First-principles data

MgCdTe2 (I-42d) / PBEsol+D3 / unit-cell volume: 530.9 Å³ / number of formula units Z: 4 / volume per atom: 33.18 Å³
Cu₂CdTiTe₄ (#111) / r2SCAN meta-GGA / unit-cell volume (Z = 1): 235.5 Å³
Ti2VMoTe5 (C2/m) / r2SCAN+rVV10 / unit-cell volume (36 atoms): 857.5 Å³
Fe₃B (#62) / MACE-MPA-0 (machine-learned potential) / unit-cell volume (16 atoms): 156.3 Å³
Mg4Zr (I4/mmm) / r2SCAN meta-GGA / unit-cell volume: 222.9 Å³ / number of formula units Z: 2 / volume per atom: 22.29 Å³
BaCdF₄ (#36) / r2SCAN meta-GGA / unit-cell volume: 410.4 Å³ / number of atoms in the cell: 24 / volume per atom: 17.10 Å³
Na₂ThTe₃ (#15) / r2SCAN+rVV10 / unit-cell volume: 781.2 Å³ / number of formula units Z: 4
Ti₃VIn₂ (#38) / r2SCAN meta-GGA (remark: doubtful) / unit-cell volume: 217.4 Å³ / number of atoms in the cell: 12